Computed values

1. Na(100) (Im-3m)/MnPt(001) (P4/mmm): r²SCAN+rVV10 separation work 1.95 J/m², shortest distance across the interface 2.87 angstrom, contact potential difference Φ(Na) − Φ(MnPt) -2.49 eV
2. Ta(110) on BaO-terminated BaZrO<sub>3</sub>(001): r²SCAN+rVV10 (remark: this method failed a lab check: a work of adhesion's change between two substrates) ideal work of separation (W<sub>sep</sub>) 1.08 J/m², adhesion work (no more than twice the surface energy of the metal) 1.08 J/m², contact angle 128 °
3. Fd-3m ZrW2(100) on Pnma TiSi(110): r²SCAN+rVV10 separation work 4.17 J/m², shortest distance across the interface 2.44 angstrom, contact potential difference Φ(ZrW<sub>2</sub>) − Φ(TiSi) -0.210 eV
4. CsBr(100) (Pm-3m)/ZnTe(100) (F-43m), coincidence cell 2: r²SCAN+rVV10 separation work 0.847 J/m², shortest distance across the interface 2.66 angstrom, interface dipole potential step ΔV -0.711 eV
5. P-3m1 HfTe2(0001) on P63/mmc Co(0001): r²SCAN+rVV10 separation work 1.21 J/m², shortest distance across the interface 2.50 angstrom, contact potential difference Φ(HfTe<sub>2</sub>) − Φ(Co) -0.362 eV
6. CdAs<sub>2</sub>O<sub>6</sub>(10-10) (P-31m)/Rb<sub>2</sub>TeCl<sub>6</sub>(100) (Fm-3m): r²SCAN+rVV10 separation work 0.292 J/m², shortest distance across the interface 2.90 angstrom, interface dipole potential step ΔV 2.08 eV
7. Fd-3m Si(100) on Pa-3 SrN2O6(100): r²SCAN+rVV10 separation work 0.70 J/m², shortest distance across the interface 1.88 angstrom, interface dipole potential step ΔV 0.51 eV
8. Cu<sub>3</sub>Au(111) on Li<sub>2</sub>CO<sub>3</sub>(001): r²SCAN+rVV10 (remark: this method failed a lab check: a work of adhesion's change between two substrates) ideal work of separation (W<sub>sep</sub>) 0.42 J/m², adhesion work (no more than twice the surface energy of the metal) 0.42 J/m², contact angle 138 °
9. TaSi<sub>2</sub>(0001) (P6<sub>4</sub>22)/NbSi<sub>2</sub>(0001) (P6<sub>2</sub>22), coincidence cell 2: r²SCAN+rVV10 separation work 5.31 J/m², shortest distance across the interface 2.55 angstrom, contact potential difference Φ(TaSi<sub>2</sub>) − Φ(NbSi<sub>2</sub>) 0.226 eV
10. NbSi<sub>2</sub>(10-10) (P6<sub>2</sub>22)/Rb<sub>2</sub>CaH<sub>4</sub>(001) (I4/mmm): r²SCAN+rVV10 (remark: this method failed a lab check: work of separation) separation work 0.862 J/m²
11. WC(10-10) (P-6m2)/TaN(100) (Fm-3m): r²SCAN+rVV10 separation work 4.44 J/m², shortest distance across the interface 2.00 angstrom, contact potential difference Φ(WC) − Φ(TaN) 2.57 eV
12. Mo(110) (Im-3m)/BAs(110) (F-43m): r²SCAN+rVV10 (remark: this method failed a lab check: work of separation) separation work 3.06 J/m²
13. BaSe<sub>3</sub>(100) (P-42<sub>1</sub>m)/CuI(0001)A (P6<sub>3</sub>mc): r²SCAN+rVV10 separation work 0.453 J/m², shortest distance across the interface 2.37 angstrom, interface dipole potential step ΔV -0.460 eV
14. P-6m2 InSe(0001) on Fm-3m CaF2(111): r²SCAN+rVV10 separation work 0.295 J/m², shortest distance across the interface 3.38 angstrom, interface dipole potential step ΔV -0.0568 eV
15. two-layer Ta<sub>4</sub>Co<sub>2</sub>PdSe<sub>12</sub> slab: r²SCAN+rVV10 (remark: this method failed a lab check: work of separation) interfacial work of separation 0.343 J/m²
16. P-4m2 HgCdTe2(100) [zincblende (110)] on Pnma YScO3(001): r²SCAN+rVV10 separation work 0.634 J/m², shortest distance across the interface 2.22 angstrom, interface dipole potential step ΔV 0.562 eV